First-principles data

YScS (space group Pmmn); DFT (r2SCAN); conventional cell volume 140.7 Å³; number of formula units Z 2
K₅Se₃ (space group I4/m, No. 87); r2SCAN+rVV10; cell volume V (Z = 4) 982.1 Å³; volume per atom 30.69 Å³
TiGaBiS₅ (space group C2/m, No. 12); r2SCAN+rVV10; unit cell volume 734.1 Å³; number of atoms in the cell 32; volume per atom 22.94 Å³
Mo₂W₄VNb (space group P4̄m2, No. 115); DFT (r2SCAN); unit-cell volume (8 atoms) 125.8 Å³; volume per atom 15.72 Å³
AgYSn2 (space group P4/mmm); r2SCAN-L; conventional cell volume (Z = 1) 94.73 Å³
ScSe₅ (space group Cmcm, No. 63); rVV10; unit cell volume 638.5 Å³; number of atoms in the cell 24
Sn₂Cd₂PSb₃ (space group C2, No. 5); DFT-PBEsol; cell volume (16 atoms) 507.6 Å³
KRb₃H₄ (space group Cmmm, No. 65); DFT-PBEsol; conventional cell volume 400.6 Å³; number of atoms in the cell 16
In₆As₂PSb₃ (space group P31m, No. 157); PET-OMAD-S (machine-learned potential); volume of the unit cell (12 atoms) 369.9 Å³; volume per atom 30.82 Å³
BaYGe2 (space group Cmcm); DFT-PBEsol; cell volume (Z = 4) 428.1 Å³; volume per atom 26.76 Å³
zinc chloride (ZnCl₂) (space group R3̄m, No. 166); PET-MAD-S 1.6+D3(BJ) (machine-learned potential); unit cell volume (hexagonal axes) 189.5 Å³; number of formula units Z 3
Rh₂Ni₃La (space group P6/mmm, No. 191); DFT (r2SCAN); cell volume V (Z = 1) 92.70 Å³
CaSrNBr (space group R3m, No. 160); BLYP+D3(BJ); unit cell volume (hexagonal axes) 260.6 Å³; number of formula units Z 3
CrV₂LiH₆ (space group C2/m, No. 12); DFT (r2SCAN); unit cell volume (Z = 2) 146.8 Å³
zinc silicon nitride (ZnSiN₂) (space group R3m, No. 160); PBE+D3; unit cell volume (hexagonal axes) 127.4 Å³; number of formula units Z 3
ZnCaSi (space group P6₃/mmc, No. 194); MS-PBEl; cell volume V (6 atoms) 129.2 Å³